{"formula": "Rb2NiC2", "sg": "No. 164", "xc": "r2SCAN+rVV10", "magnetic moment [μB per formula unit]": 0.00}
{"formula": "Fe3CrV4O16", "sg": "No. 10", "xc": "r2SCAN+U", "magnetic moment [μB/formula unit]": 2.00}